First-principles data

Compound; Space group; Functional; Result
Li₂CdSiTe₄; I4̄, No. 82; PBE; conventional cell volume (16 atoms) 506.8 Å³
Au-Bi compound Au₂Bi; Fd3̄m, No. 227; PBE; conventional cell volume (24 atoms) 527.4 Å³
Li-Pd-Tl compound LiPdTl₄; I4/mcm, No. 140; r2SCAN; "conventional cell volume (Z = 4) 564.0 Å³; volume per atom 23.50 Å³"
boron nitride; P6₃/mmc, No. 194; HSE06+D3; conventional cell volume (Z = 2) 38.00 Å³
LiZnGaGeP₂S₂; P4̄2₁m, No. 113; HSE06; "conventional cell volume 318.7 Å³; number of atoms in the cell 16"
CdTa2O6; C2/m; optB88-vdW; conventional cell volume (Z = 2) 242.3 Å³
La₂SiB₇; Cmmm, No. 65; r2SCAN; "conventional cell volume 491.6 Å³; number of formula units Z 4"
lithium hexafluorogermanate; R3, No. 146; HSE06; conventional cell volume (hexagonal axes, 27 atoms) 295.5 Å³
copper magnesium scandium telluride (CuMg₂ScTe₄); I4̄, No. 82; r2SCAN+rVV10; "conventional cell volume 507.2 Å³; number of atoms in the cell 16"
Ta₃SiS₆; P6₃/mcm, No. 193; r2SCAN; "conventional cell volume (Z = 2) 374.2 Å³; volume per atom 18.71 Å³"
orthorhombic lanthanum orthotantalate; -; SevenNet-l3i5+D3(BJ) (machine-learned potential); "conventional cell volume 329.1 Å³; number of atoms in the cell 24"
PbGe₁₂Si₃; P3m1, No. 156; LDA; conventional cell volume (Z = 1) 354.6 Å³
calcium mercury germanide (Ca₂Hg₃Ge); R3̄m, No. 166; PET-OMat-S (machine-learned potential); "conventional cell volume (hexagonal axes, Z = 3) 454.8 Å³; volume per atom 25.27 Å³"
Au-Cu-Zn compound AuCu₆Zn; P4/mmm, No. 123; PBEsol; "conventional cell volume 98.61 Å³; number of atoms in the cell 8; volume per atom 12.33 Å³"
Ni-Cu-Al compound Ni₂Cu₃Al₃; P6̄m2, No. 187; MACE-MPA-0 (machine-learned potential); conventional cell volume (8 atoms) 105.9 Å³
SnHf2SiO8; Immm; r2SCAN+rVV10; "conventional cell volume 265.8 Å³; number of formula units Z 2; volume per atom 11.08 Å³"
GaGe₂Bi; I4̄2d, No. 122; PBEsol; "conventional cell volume 436.5 Å³; number of formula units Z 4"
Fe-Co-Ni compound Fe₂Co₅Ni; I4/mmm, No. 139; PBEsol; conventional cell volume (Z = 2) 169.1 Å³
KAlF4; P4/mbm; r2SCAN+rVV10; "conventional cell volume 152.9 Å³; number of atoms in the cell 12"
PbGe7; P3m1; GFN1-xTB (tight binding); conventional cell volume (Z = 1) 209.5 Å³
CaB₄O₆F₂; P1̄, No. 2; r2SCAN; conventional cell volume (26 atoms) 305.5 Å³
BeCd₄S₂Te₃; R3m, No. 160; PET-MAD-S 1.6 (machine-learned potential); "conventional cell volume (hexagonal axes) 854.9 Å³; number of atoms in the cell 30; volume per atom 28.50 Å³"
iridium nickel zinc boride (IrNi₂ZnB); P4/mmm, No. 123; optB86b-vdW; conventional cell volume (5 atoms) 59.17 Å³
Cu-Ni-Al compound CuNi₃Al₄; P4/mmm, No. 123; PBEsol; "conventional cell volume (8 atoms) 96.04 Å³; volume per atom 12.00 Å³"